Computed values

Formula; Symmetry; Method; Threshold energy for interband transitions to give ε″ = 1 (most conductive or averaged polarisation) [eV]; ħω_p of the lowest plasmon (most conductive polarisation or polarisation average) [eV]
trigonal Cu2H; P-3m1; r²SCAN, for the best-conducting or the mean polarisation; 1.02; 2.59